Calculated properties

Task: estimate the HSE06 result for Ga-site Sb in amorphous O0.6Ga0.4 (mean over sites) (remark: this method failed its lab check; a learned potential made the glass).
Answer: effective Hubbard U in charge state +1 -0.74 eV and effective Hubbard U in charge state 0 2.40 eV

Task: estimate the HSE06 result for Hf-site Ag in amorphous O0.6667Hf0.3333 (mean over sites) (remark: this method failed its lab check; a learned potential made the glass).
Answer: effective Hubbard U in charge state -2 0.61 eV